Computed values

Task: estimate the HSE06, as a correction to r2SCAN+rVV10 result for the (010) surface plane of Ba2(PO4)I (space group Pbcm) (against: Si).
Answer: surface ionisation energy by HSE06 6.58 eV and surface electron affinity by HSE06 1.29 eV